NiVO4 (Imma, No. 74), Ti-for-vanadium substitution (Ti_V), 1 in 6 by PBEsol+DMFT -> max. long-lived d moment (PM state) 0.800 Bohr magnetons, maximum short-time (τ = 0) d-shell moment 1.429 Bohr magnetons
BaTiF6 (barium fluorotitanate) (R-3m, No. 166) by DFT (r2SCAN) -> me* in the ab plane 10 m_e, me*[001] 12 m_e
ordered Ba1.5Ca0.5SiO4 (P-3m1, No. 164) by DFT (r2SCAN) -> energy above the convex hull 0.0 meV/atom, E_coh per atom 6.16 eV atom⁻¹, theoretical density 4.95 g/cm^3
WCr4Ir (F-43m) by DFT (r2SCAN) -> interband ε2 at 0.5 eV 97, interband ε2 at 0.75 eV 80, interband ε2 at 1 eV 64, interband ε2 at 1.25 eV 57, interband ε2 at 1.5 eV 49, interband ε2 at 2 eV 47
La3Y2In (P-1) by DFT (r2SCAN) -> logarithmic volume derivative of the magnetic moment 3.76, B 35.8 GPa
CsRbCoCl4 (P21/m) by r²SCAN+U+rVV10 -> energy above the convex hull 8 meV/atom, theoretical density 3.25 g/cm^3
ordered KLu2Ta0.5Nb0.5O6 (Cm, No. 8) by r²SCAN+D3(BJ) -> relative permittivity εr (electronic contribution, averaged over directions) 3.861, long-wavelength index of refraction (isotropic average) 1.965
Al6Am4PoO12 (I-43m) by DFT (r2SCAN) -> orbital-resolved DOS at EF for Al 3p (eV⁻¹ per Al atom) 0.00, orbital-resolved DOS at EF for Am 6d (eV⁻¹ per Am atom) 0.001, orbital-resolved DOS at EF for Am 5f (eV⁻¹ per Am atom) 0.13, orbital-resolved DOS at EF for Po 6p (eV⁻¹ per Po atom) 0.002, orbital-resolved DOS at EF for O 2p (eV⁻¹ per O atom) 0.002
MnPt2Ag (P4/mmm, No. 123) by r²SCAN + SOC -> anisotropy constant K 0.84 MJ/m³
AgCuF6 (P312), at 300 K by DFT (r2SCAN) -> cutoff frequency for 50% of the phonon heat transport in 100 nm grains 78 cm^-1, cutoff frequency for 90% of the phonon heat transport in 100 nm grains 153 cm^-1
C2H7N4NaO2 (Pnma) by r²SCAN+rVV10 -> me* 6.10 m_e
ordered Rb0.5K0.25Na0.25Pb (Cmcm, No. 63) by DFT (r2SCAN) -> energy above the convex hull 9 meV/atom, E_coh per atom 2.18 eV atom⁻¹, theoretical density 5.34 g/cm^3, formation energy per atom including spin-orbit coupling -0.367 eV atom⁻¹
Ba4Sn2O(001) surface (P21/m, No. 11), top layer Ba, then Ba and SnO by DFT (r2SCAN) -> surface energy σ 0.64 J/m2
Tl3Ce2YS6 (C2/m, No. 12) by r²SCAN+rVV10 -> Bader partial charge averaged over Tl sites 0.60 e, Bader partial charge averaged over Ce sites 1.87 e, Bader partial charge averaged over Y sites 2.02 e, Bader partial charge averaged over S sites -1.26 e
RuAl5 (I4/mcm, No. 140), neutral Al self-interstitial (Al_i), 24-atom cell by DFT (PBEsol) -> density of states within about 0.4 eV of the Fermi energy 0.408 states/eV per atom
YCuSnSe3 (P21/m, No. 11) by DFT (r2SCAN) -> me* 0.56 m_e
K3SbSe3S (R3c, No. 161) by r²SCAN+rVV10 -> E_f -1.04 eV atom⁻¹
Y3Cu4In7 (C2/m, No. 12) by DFT (r2SCAN) -> dNN(Cu–In) 2.55 Å, first-neighbor distance r(Cu–Cu) 2.56 Å, first-neighbor distance r(In–In) 2.85 Å, dNN(Y–Cu) 3.13 Å, dNN(Y–In) 3.14 Å
KZn2(BO3)Br2 (R32, No. 155), conduction electrons by r²SCAN + SOC -> thermoelectric power (TEP) at 900 K with doping of 1e+18 per cubic centimetre -533 μV K⁻¹, thermoelectric power (TEP) at 900 K with doping of 1e+19 per cubic centimetre -336 μV K⁻¹, thermoelectric power (TEP) at 900 K with doping of 1e+20 per cubic centimetre -154 μV K⁻¹
RbLi2BiI6 (R-3, No. 148) by r²SCAN shifted to the HSE06 gap + SOC -> long-wavelength limit of the optical refractive index n∞ 2.15, ion-clamped dielectric constant 4.62, 589 nm refractive index 2.41, optical birefringence (λ → ∞) 0.093, birefringence at 589 nm 0.172, threshold energy for direct absorption of 1 per micrometer 2.65 eV
C18H21N (P-1, No. 2) by r²SCAN+rVV10 -> electron DOS effective mass 9.7 m_e, conduction-band effective DOS at 300 K 7.6e+20 cm⁻³, energy separation to the next conduction band 0.00 eV, effective mass of a hole (m*h) 8.0 m_e, density of states effective mass of holes 7.3 m_e, effective DOS Nv (T = 300 K) 4.9e+20 cm⁻³
Ba7Ca2Mn3Cr2O20 (C2/m, No. 12) by r²SCAN+U -> O 2p PDOS per atom integrated over occupied states 5.1, occupied O 2p band centre relative to the VBM -2.96 eV
W3Te2Se4 (P-6m2, No. 187), H interstitial (H_i) by r²SCAN+rVV10 with HSE06 band edges -> (0/1+) defect level above the top of the valence band 1.04 eV, (0/1+) defect level below the bottom of the conduction band 0.05 eV
YAuAl(001) surface (Pnma, No. 62), top layer Al, then Au by DFT (r2SCAN) -> surface energy σ 1.63 J/m2
Ti2FeCo (P4/mmm, No. 123) by DFT (r2SCAN) -> principal component of the electric field gradient at the titanium site 0.75 ×10²¹ V/m², EFG asymmetry parameter η at the Ti site 0.88, abs(CQ) for Ti 4.49 MHz, highest zero-field quadrupole resonance frequency of the Ti nuclei 0.883 MHz, principal component of the electric field gradient at the iron site -0.95 ×10²¹ V/m², EFG asymmetry parameter η at the Fe site 0.00
LiTi2(PO4)3 (R-3c) by DFT (r2SCAN) -> O c-axis RMS displacement at 298 K 0.102 Å, rms thermal displacement of O atoms normal to the c axis at 298 K 0.099 Å
C30H26N12S2 (P-1, No. 2) by r²SCAN+rVV10 -> average atomic basin volume of carbon from Bader analysis 9.2 Å3, average atomic basin volume of hydrogen from Bader analysis 5.8 Å3, average atomic basin volume of nitrogen from Bader analysis 17.3 Å3, average atomic basin volume of sulfur from Bader analysis 30.5 Å3
ordered BaTe0.5Se0.5 (Pmmn, No. 59) by r²SCAN + SOC -> undoped Seebeck coefficient at 900 K in the density-of-states scattering model -602 μV K⁻¹
La2Ni4Ge3Sb (P-4m2, No. 115) by DFT (r2SCAN) -> electronic density of states N(EF) with SO coupling 0.59 per eV per atom
MgTiO3(01-12) [R-3] with a Ta2O5(100) [C2/c] overlayer by r²SCAN+rVV10 -> work per unit area to separate the interface into two free surfaces 2.61 J/m2, shortest interatomic distance across the interface 1.92 Å, interface dipole 1.83 eV
Mg6CdZnO8 (P4/mmm), Zn on Mg's site, site 1b at 0 0 0.5, in the growth that favours it most by r²SCAN with HSE06 band edges -> defect formation energy at the valence band maximum (q = 0) 0.21 eV
BaLaMg17 (R3m, No. 160) by DFT (r2SCAN) -> G 26.5 GPa, E-modulus 64.0 GPa, Poisson's ratio (μ) 0.21, theoretical density 2.35 g/cm^3, B 36.2 GPa, universal anisotropy 0.07